| formula | symmetry | theory | remark | result |
|---|---|---|---|---|
| CaCdCo5Zn5 | #156 | r²SCAN | another spin order may be lower | net moment m per formula unit 7.59 Bohr magnetons |
| BaAg2O2 | #164 | r²SCAN | - | magnetic moment per formula unit 0.00 μB |
| Zr2Ni3P4 | #115 | r²SCAN | - | total spin moment per formula unit 0.00 μB |
| ScPtSi | #62 | GGA-PBE | - | net magnetic moment 0.00 μB per formula unit |
| La3O4F | R-3m | r²SCAN | - | magnetic moment 0.00 μB/formula unit |
| TiMnIr2 | #225 | GGA-PBE | - | net magnetic moment 4.86 μB per formula unit |
| CdCrO4 | #63 | r²SCAN | - | magnetic moment 0.00 μB/formula unit |
| MgClF | #59 | r²SCAN | - | magnetic moment 0.00 μB per formula unit |
| Sr2Pt2In | #15 | r2SCAN+rVV10 | - | total spin moment 0.00 μB per formula unit |
| Ho3YBe4Si4 | #164 | r²SCAN | 4f moments left out | magnetic moment 0.00 μB per formula unit |
| Co2Pt | #139 | r²SCAN | - | magnetic moment 4.21 μB per formula unit |
| CoCl2 | #60 | GGA-PBE | - | net moment m per formula unit 0.00 Bohr magnetons |
| Sc2ZrTlP2S2 | R-3m | r²SCAN | - | magnetic moment 0.00 μB per formula unit |
| L12 Cu3Al | - | r²SCAN | - | total spin moment 0.00 μB/formula unit |
| Ca3PN | #62 | r2SCANh | - | magnetic moment 0.00 μB per formula unit |
| YbZn2As2 | #164 | r²SCAN | - | magnetic moment per formula unit 0.00 μB |
| RhPd2Cu | #123 | r²SCAN | - | total magnetic moment 1.8 μB/formula unit |
| Mn3Co3Pt2Ni2 | P4mm | GGA-PBEsol | another spin order may be lower | total magnetic moment 13.59 μB/formula unit |
| MnNb2Te6 | #12 | r²SCAN | the magnetic order is undecided | total spin moment per formula unit 0.00 μB |
| Y2ZnAs2Se | #166 | r2SCAN+rVV10 | - | net moment m per formula unit 0.00 Bohr magnetons |
| Hg2In2S | R-3m | r²SCAN | - | magnetic moment 0.00 μB per formula unit |
| Li2(HF2)F | #166 | GGA-PBE | - | total magnetic moment 0.00 μB per formula unit |
| Cu3Si | #139 | r²SCAN | - | magnetic moment 0.00 μB per formula unit |
| Ag2Al2Te3S | C2 | r2SCAN+rVV10 | - | total magnetic moment 0.00 μB/formula unit |